DFT results

HfO2 (P42/nmc) by DFT (PBE) → conventional cell volume (6 atoms) 68.08 Å³
MnFeAl2F10 (C2/m) by SevenNet-l3i5 (machine-learned potential) → unit cell volume (Z = 2) 349.8 Å³, volume per atom 12.49 Å³
Al3As3GaSb (Cm) by r2SCAN meta-GGA → volume of the unit cell (32 atoms) 780.2 Å³
AlMnNi2 (P4/mmm) by r2SCAN meta-GGA → unit cell volume 48.04 Å³, number of formula units Z 1
2H-gold by DFT (PBE) → unit cell volume 36.38 Å³, number of atoms in the cell 2
Sb2S2Te (I4/mmm) by DFT (PBE) → cell volume (Z = 2) 259.3 Å³, volume per atom 25.93 Å³
CePaSe4 (P4/mmm) by r2SCAN+rVV10 → cell volume 161.4 Å³, number of formula units Z 1, volume per atom 26.90 Å³
ordered Cd0.25Zn0.75Se (P-43m) by SevenNet-0 (machine-learned potential) → cell volume (8 atoms) 201.0 Å³
O5SiZn3 (P4/nmm) by MACE-MPA-0 (machine-learned potential) → conventional cell volume 198.2 Å³, number of formula units Z 2
Ag2Sc2Se5Sr2Te (Cm) by DFT (PBEsol) → unit-cell volume 573.7 Å³, number of atoms in the cell 24
AgCaCu (P-6m2) by r2SCAN meta-GGA → unit cell volume 64.23 Å³, number of atoms in the cell 3
B5FeZr3 (Amm2) by DFT (PBE) → volume of the conventional unit cell 200.7 Å³, number of atoms in the cell 18, volume per atom 11.15 Å³
In3S6Sc (R3) by r2SCAN+rVV10 → volume of the conventional unit cell (hexagonal axes) 654.6 Å³, number of formula units Z 3
AsH6LiO6 (P31c) by r2SCAN+rVV10 → unit cell volume (Z = 2) 199.6 Å³
ruthenium tetraboride (Pnnm) by PET-OMat-S (machine-learned potential) → unit cell volume 82.39 Å³, number of atoms in the cell 10, volume per atom 8.239 Å³
BeSeTeZn (P3m1) by r2SCAN meta-GGA → volume of the conventional unit cell (4 atoms) 90.69 Å³